* GdPtAu (space group Imm2): r²SCAN site magnetic moment (max.) 7.06 Bohr magnetons, saturation magnetisation μ_0M_s 1.31 T, modulus of the electron spin polarization P(E_F) 17 %, min(E_non-FM) − E_FM 7.7 meV per magnetic atom
* BeC7N2 (space group I-4m2): r²SCAN static relative permittivity 6
* Cr4BeB3 (space group Imm2), without spin polarization: PBE theoretical E_gap 0.0 eV
* NbReO4Cl4 (space group Cm): r²SCAN+rVV10 exfoliation energy 11.7 meV/Å², depth of the freestanding layer's conduction band minimum below the vacuum level 6.16 eV
* CeNiBN (space group P4/nmm): r²SCAN (remark: the magnetic order is undecided) site magnetic moment (max.) 0.43 Bohr magnetons, saturation magnetisation μ_0M_s 0.00 T, modulus of the electron spin polarization P(E_F) 0.0 %, min(E_non-FM) − E_FM -1 meV per magnetic atom
* Rb2SeBr2Cl4 (space group I4/mmm): HSE06 theoretical minimum vertical gap between the valence and conduction bands 3.07 eV
* WB (space group P-6m2): r²SCAN DOS within ~0.2 eV of E_F 0.804 states/eV per atom, ⟨v_F⟩ 4.422 10⁵ m/s
* Ba4La2Ni3O10 (space group Fmmm): r²SCAN+U heat of formation -2.5 eV per atom
* K3SbO4 (space group P2/c): r²SCAN+rVV10 heat of formation -1.8 eV per atom
* CaCP2 (space group R-3m): LDA V/N 25 Å³ per atom
* Lu2Sn2O7 (space group Fd-3m): HSE06 theoretical minimum vertical gap between the valence and conduction bands 4.46 eV, theoretical E_g^SOC 4.44 eV, mass density 8.50 g/cm3, E_hull (compound itself excluded from the hull) -21 meV per atom
* NaLi3Zr2N4 (space group P-3m1): r²SCAN V/N 11 Å³ per atom
* c-BN, +0.5% equibiaxial strain in (111): r²SCAN m_e* 0.38 m_e
* KZn(CO3)F (space group P-6c2): r²SCAN highest zone-centre vibrational wavenumber excluding the longitudinal-optical (LO) shift 1451 1/cm, ν (strongest IR line) 1451 1/cm, strongest IR peak intensity normalized to the sum of all IR intensities 74 %, integrated intensity of the strongest infrared band 2744 km/mol per formula unit, volume-normalized sum of all IR mode intensities 41.09 km/mol per Å³
* PbTa2S2 (space group P-3m1): r²SCAN+rVV10 mass density 10.09 g/cm3, E_hull (compound itself excluded from the hull) 117 meV per atom, energy of cohesion 5.92 eV per atom, total DOS at the Fermi energy 0.56 per eV per atom
* Na2TeO3 (space group P21/c): rev-vdW-DF2 heat of formation -1.6 eV per atom [measured: formation enthalpy = -1003 kJ/mol, or -1.733 eV/atom]